First-principles data

r²SCAN predicts that yttrium magnesium indium sulfide (YMgInS4) [Imma, no. 74] has a Fröhlich polaron constant α of conduction electrons of 0.836, an electron-polaron binding energy Eb of 34 meV, an electron-polaron mass m_pol of 0.25 m_e, a hole Fröhlich parameter αh of 1.85, a h⁺ polaron binding energy of 76 meV and an effective LO phonon energy ħω_LO of 40 meV.